{"formula": "YSc₂Se", "sg": "No. 63", "xc": "DFT-r2SCAN", "energy above the convex hull [meV per atom]": 102, "cohesion energy [eV per atom]": 4.58, "total density of states (TDOS) at EF [per eV per atom]": 0.64, "γ_bare [mJ/(mol K²)]": 6.04, "density ρ [g/cc]": 4.62}
{"formula": "SrHfTeO₆", "sg": "No. 163", "xc": "DFT-r2SCAN", "S_vib(50 K) [J/(mol K)]": 18.0, "S_vib(100 K) [J/(mol K)]": 54.0, "S_vib(200 K) [J/(mol K)]": 125.1, "S_vib(298 K) [J/(mol K)]": 185.4, "S_vib(600 K) [J/(mol K)]": 318.6, "S_vib(1000 K) [J/(mol K)]": 427.5}
{"formula": "AgIn₅Te₈", "sg": "No. 111", "xc": "r2SCAN+rVV10", "S_vib(50 K) [J/(mol K)]": 143, "S_vib(100 K) [J/(mol K)]": 307, "S_vib(200 K) [J/(mol K)]": 522, "S_vib(298 K) [J/(mol K)]": 655, "S_vib(600 K) [J/(mol K)]": 896, "S_vib(1000 K) [J/(mol K)]": 1074}
{"formula": "Cu₅O₈", "sg": "No. 216", "xc": "PBEsol+DMFT", "Sommerfeld coefficient [mJ/(mol K²)]": 63.70}